compound	symmetry	case	method	remark	result
MoAg4	I4/m	on the lattice of MoPd4	vdW-DF2	-	density of states within about 0.2 eV of the Fermi energy 1.158 states/eV per atom
V2O2(AsO4)	P212121	-	r2SCAN+U	-	O 2p orbital occupancy per atom 4.9; oxygen 2p band centre (filled states only, valence band top at zero) -4.49 eV
magnesium vanadium oxide Mg₃VO₄	P2/c	-	r2SCAN+U shifted to the HSE06 gap	-	refractive index in the long-wavelength limit 1.84; optical permittivity ε_opt 3.38; real part of the complex refractive index at 589 nm 1.87; birefringence Δn at long wavelengths 0.046; optical anisotropy Δn (589 nm) 0.057; constringence 42
magnesium zinc selenide MgZnSe₂	P4̄m2	V(Zn) defect	HSE06	-	(−/2−) thermodynamic transition level above the valence band edge 1.06 eV; (−/2−) thermodynamic transition level below the conduction band edge 1.88 eV
amorphous Si oxynitride with 56% N	-	-	r2SCAN+rVV10	a learned potential made the glass	Cahill-Pohl minimum thermal conductivity at 300 K 1.5 W/m·K; high-temperature minimum thermal conductivity (Cahill model) 2.1 W/m·K; longitudinal sound speed c_L 8.83 km s⁻¹; transverse sound velocity 5.15 km s⁻¹
Co₃Ni₂Cu intermetallic	P4mm	-	BEEF-vdW	-	volume 11 Å^3/atom
R3̄m MgCN₂ (011̄2)/P6₃mc ZnO (101̄0) interface	-	-	r2SCAN+rVV10 with HSE06 band edges	-	VBM of the film relative to the substrate 0.492 eV; CBM of the film relative to the substrate 3.00 eV
Ni₂Au₈Zn intermetallic	C2/m	-	r²SCAN	-	net magnetization 0.0 μB per atom
calcium tungsten oxide CaWO₄	P2/c	-	HSE06	-	shortest interatomic contact 1.773 angstrom
bismuth vanadium oxide Bi₆VO₁₂	R3̄	-	r²SCAN	has imaginary modes; may be too low, without LO-TO splitting	maximum phonon wavenumber 695 cm^-1
barium indium oxide Ba₃In₂O₆	I4/mmm	evaluated at temperature T = 300 K	r²SCAN	-	κ_ph ∥ a 2.7 W/m·K; κ_L,b 2.7 W/m·K; lattice thermal conductivity κ_l in the c direction 1.9 W/m·K
Fe8Si	I4/mmm	-	LDA	doubtful: it includes the strain energy of another functional's geometry	ΔH_f -0.2 eV per atom